First-principles data

- NiZnGa [P4₂/mmc]: r2SCAN unit cell volume (Z = 2) 88.44 Å³
- Li₂Ge₂O₅ [Ccc2]: SevenNet-l3i5 (machine-learned potential) conventional cell volume 472.1 Å³, number of formula units Z 4
- KHg₂RhBr₈ [P1̄]: r²SCAN+rVV10 unit-cell volume 352.1 Å³, number of atoms in the cell 12
- Ti₃Co₂NiSi₃ [Amm2]: PET-OMat-S (machine-learned potential) volume of the unit cell (Z = 2) 234.8 Å³
- CaIn₂ [P6₃/mmc]: PBE conventional cell volume 166.7 Å³, number of formula units Z 2, volume per atom 27.79 Å³
- Sr₃Pt₄Ga₄ [I4̄3m]: r2SCAN cell volume 481.6 Å³, number of atoms in the cell 22, volume per atom 21.89 Å³
- K₂Np₂O₇ [Imma]: r²SCAN+U conventional cell volume 729.1 Å³, number of formula units Z 4
- SrSeO₃ [P2₁/m]: optB86b-vdW unit-cell volume (10 atoms) 152.8 Å³, volume per atom 15.28 Å³